Compound & Space group & System & Method & Remark & E_a(NH3* dissociation, r2SCAN) [eV] & ΔE‡_diss from NH3(g) (r²SCAN) [eV] & Final-state energy for NH3 dissociation onto adjacent sites (r2SCAN) [eV] & r2SCAN transition-state energy for NH3 dissociation [eV] \\
\hline
Ca2AgGa & Amm2 & (001) surface & DFT-r2SCAN & on the first side of (001), N next to Ca, H to Ca and Ga & 0.88 & 0.12 & -1.30 & 0.12 \\